TiAuAlGa (No. 47) by PET-MAD-S 1.6 (machine-learned potential) => volume of the conventional unit cell (4 atoms) 62.67 Å³, volume per atom 15.67 Å³
body-centered cubic Na by LDA => volume of the conventional unit cell (2 atoms) 66.50 Å³
MgRuAs (No. 129) by r2SCAN+SOC => volume of the conventional unit cell (Z = 2) 101.9 Å³
YFeO3 (No. 167) by PBEsol (remark: doubtful) => volume of the conventional unit cell (hexagonal axes) 310.5 Å³, number of formula units Z 6
LiSrPdP2 (No. 119) by r²SCAN => volume of the conventional unit cell (10 atoms) 175.6 Å³
BaZrTi2O7 (No. 5) by r²SCAN => volume of the conventional unit cell (Z = 2) 337.5 Å³
InGa6P5As2 (No. 160) by r²SCAN => volume of the conventional unit cell (hexagonal axes, 42 atoms) 911.1 Å³, volume per atom 21.69 Å³
L12 Ni3Ge (Pm-3m) by LAK => volume of the conventional unit cell (Z = 1) 46.22 Å³